DFT results

crystal, space group, functional, result
monoclinic MoPd4Pt, "P2/m, No. 10", r2SCAN, unscreened free-electron (Drude) plasma energy 5.22 eV; minimum unscreened plasma energy over polarizations 3.25 eV; plasmonic figure of merit −ε′/ε″ at 633 nm 0.50; solar energy absorption of an opaque layer 26 %; daylight transmission at 10 nm thickness 13 %; hyperbolic bandwidth 0.00 eV
tetragonal Zr4TiRh5, "P4/mmm, No. 123", r2SCAN, unscreened free-electron (Drude) plasma energy 4.87 eV; minimum unscreened plasma energy over polarizations 4.45 eV; ħω of the lowest plasmon 11.48 eV; plasmonic figure of merit −ε′/ε″ at 633 nm 0.11; solar energy absorption of an opaque layer 40 %; daylight transmission at 10 nm thickness 31 %
trigonal BaMgAu2Al2, "P-3m1, No. 164", r2SCAN, unscreened free-electron (Drude) plasma energy 5.03 eV; minimum unscreened plasma energy over polarizations 1.10 eV; ħω of the lowest plasmon 8.22 eV; plasmonic figure of merit −ε′/ε″ at 633 nm 0.14; solar energy absorption of an opaque layer 39 %; daylight transmission at 10 nm thickness 29 %
orthorhombic NbMo, "Imma, No. 74", r2SCAN, unscreened free-electron (Drude) plasma energy 7.31 eV; minimum unscreened plasma energy over polarizations 7.08 eV; ħω of the lowest plasmon 11.03 eV; plasmonic figure of merit −ε′/ε″ at 633 nm 0.07; solar energy absorption of an opaque layer 33 %; daylight transmission at 10 nm thickness 16 %
orthorhombic Cu3Zn4Ga, "Pmma, No. 51", r2SCAN, unscreened free-electron (Drude) plasma energy 7.45 eV; minimum unscreened plasma energy over polarizations 6.87 eV; ħω of the lowest plasmon 13.88 eV; plasmonic figure of merit −ε′/ε″ at 633 nm 0.42; solar energy absorption of an opaque layer 24 %; daylight transmission at 10 nm thickness 13 %
monoclinic SiTeSe, "C2/m, No. 12", r²SCAN+rVV10, unscreened free-electron (Drude) plasma energy 3.79 eV; minimum unscreened plasma energy over polarizations 0.41 eV; ħω of the lowest plasmon 2.47 eV; photon-energy span of the clear window above the plasmon 0.00 eV; solar energy absorption of an opaque layer 61 %
trigonal Np2N, "P-3m1, No. 164", r2SCAN, unscreened free-electron (Drude) plasma energy 2.73 eV; minimum unscreened plasma energy over polarizations 2.39 eV; ħω of the lowest plasmon 16.76 eV; solar energy absorption of an opaque layer 46 %; daylight transmission at 10 nm thickness 21 %; hyperbolic bandwidth 0.00 eV
orthorhombic Mg3Ag2Zn, "Cmmm, No. 65", r2SCAN, unscreened free-electron (Drude) plasma energy 7.86 eV; minimum unscreened plasma energy over polarizations 7.67 eV; ħω of the lowest plasmon 9.27 eV; plasmonic figure of merit −ε′/ε″ at 633 nm 1.4; solar energy absorption of an opaque layer 17 %; daylight transmission at 10 nm thickness 20 %
B2 NiBe, -, r2SCAN, unscreened free-electron (Drude) plasma energy 6.53 eV; plasmonic figure of merit −ε′/ε″ at 633 nm 0.28; solar energy absorption of an opaque layer 35 %; daylight transmission at 10 nm thickness 27 %; average interband contribution to Im(ε) in the 800–2500 nm range 22
BaAg2BiP, P4/nmm, r²SCAN+rVV10, unscreened free-electron (Drude) plasma energy 4.46 eV; minimum unscreened plasma energy over polarizations 1.05 eV; ħω of the lowest plasmon 11.86 eV; solar energy absorption of an opaque layer 50 %; daylight transmission at 10 nm thickness 39 %; hyperbolic bandwidth 0.78 eV
orthorhombic TiRhAu, "Imm2, No. 44", r2SCAN, unscreened free-electron (Drude) plasma energy 3.70 eV; minimum unscreened plasma energy over polarizations 3.02 eV; ħω of the lowest plasmon 11.36 eV; solar energy absorption of an opaque layer 46 %; daylight transmission at 10 nm thickness 14 %; hyperbolic bandwidth 0.00 eV
ScTi4Fe5, P4/mmm, r2SCAN, unscreened free-electron (Drude) plasma energy 4.04 eV; minimum unscreened plasma energy over polarizations 3.50 eV; ħω of the lowest plasmon 10.83 eV; solar energy absorption of an opaque layer 45 %; daylight transmission at 10 nm thickness 12 %; hyperbolic bandwidth 0.00 eV